Simulation summary

quartz (silica) [P3<sub>2</sub>21, #154] by PBEsol → unit cell volume 115.5 Å³, number of formula units Z 3
La<sub>4</sub>FeSb<sub>2</sub>Se<sub>10</sub> [Pbcm, #57] by HSE06+D3 (remark: D3 may have made this false) → unit cell volume 1656 Å³, number of atoms in the cell 68